With r²SCAN, we obtain for Al3 La2 Pt4 Zn1 (P-4m2, tetragonal) an avg. Bader charge (La) of 1.65 e, an avg. Bader charge (Pt) of -2.25 e, an avg. Bader charge (Zn) of 0.29 e and an avg. Bader charge (Al) of 1.81 e.
Calculations on Ba3 La1 O9 Pu2 (P3m1, trigonal) with r2SCAN+U yield an avg. Bader charge (Ba) of 1.59 e, an avg. Bader charge (La) of 2.08 e, an avg. Bader charge (Pu) of 2.48 e and an avg. Bader charge (O) of -1.31 e.
Calculations on Cl6 H8 N2 Pd1 (Fm-3m, cubic) with r2SCAN+rVV10 yield an avg. Bader charge (N) of -1.13 e, an avg. Bader charge (H) of 0.49 e, an avg. Bader charge (Pd) of 1.04 e and an avg. Bader charge (Cl) of -0.45 e.
Calculations on C16H16BeN2O3 (P-1, triclinic) with r2SCAN+rVV10 yield an avg. Bader charge (N) of -1.43 e, an avg. Bader charge (H) of 0.13 e, an avg. Bader charge (Be) of 1.74 e, an avg. Bader charge (C) of 0.19 e and an avg. Bader charge (O) of -1.33 e.
Calculations on Pd3 Sb4 Zr3 (I-43d, cubic) with r²SCAN yield an avg. Bader charge (Zr) of 1.67 e, an avg. Bader charge (Pd) of -1.12 e and an avg. Bader charge (Sb) of -0.41 e.
Calculations on Ca2 Pt1 Zn1 (P4/mmm, tetragonal) with r²SCAN yield an avg. Bader charge (Ca) of 1.33 e, an avg. Bader charge (Pt) of -1.65 e and an avg. Bader charge (Zn) of -1.01 e.
With r²SCAN, we obtain for Fe2 Mg1 Pd8 (C2/m, monoclinic) an avg. Bader charge (Mg) of 1.61 e, an avg. Bader charge (Fe) of 0.80 e and an avg. Bader charge (Pd) of -0.40 e.
Calculations on SrPtAs2 (Cmcm) with r²SCAN yield an avg. Bader charge (Sr) of 1.45 e, an avg. Bader charge (Pt) of -0.73 e and an avg. Bader charge (As) of -0.36 e.
With r2SCAN+rVV10, we obtain for Bi3 Rh1 (Im-3, cubic) an avg. Bader charge (Rh) of -0.56 e and an avg. Bader charge (Bi) of 0.19 e.
Calculations on Li2 N4 Pa1 U1 (I-4m2, tetragonal) with r²SCAN yield an avg. Bader charge (Li) of 0.88 e, an avg. Bader charge (Pa) of 2.56 e, an avg. Bader charge (U) of 2.41 e and an avg. Bader charge (N) of -1.68 e.
Calculations on Bi1 Dy1 Pt1 (F-43m, cubic) with r²SCAN yield an avg. Bader charge (Dy) of 1.65 e, an avg. Bader charge (Pt) of -1.48 e and an avg. Bader charge (Bi) of -0.17 e.
With r2SCAN+rVV10, we obtain for S3 Te4 Y8 Zn1 (R-3m, rhombohedral) an avg. Bader charge (Y) of 1.66 e, an avg. Bader charge (Zn) of -2.20 e, an avg. Bader charge (Te) of -1.45 e and an avg. Bader charge (S) of -1.76 e.
Calculations on Ba2MgSn7 (P-4m2) with r²SCAN yield an avg. Bader charge (Ba) of 1.31 e, an avg. Bader charge (Mg) of 1.38 e and an avg. Bader charge (Sn) of -0.57 e.
Calculations on As6 Bi1 K3 Se12 (P-3, trigonal) with r2SCAN+rVV10 yield an avg. Bader charge (K) of 0.83 e, an avg. Bader charge (Bi) of 1.12 e, an avg. Bader charge (As) of 0.51 e and an avg. Bader charge (Se) of -0.56 e.
Calculations on C10H10OS (P-1, triclinic) with r2SCAN+rVV10 yield an avg. Bader charge (O) of -1.17 e and an avg. Bader charge (S) of 0.04 e.
Calculations on O13 P3 V3 Zn1 (P2_1, monoclinic) with r2SCAN+U yield an avg. Bader charge (Zn) of 1.46 e, an avg. Bader charge (V) of 2.02 e, an avg. Bader charge (P) of 3.89 e and an avg. Bader charge (O) of -1.48 e.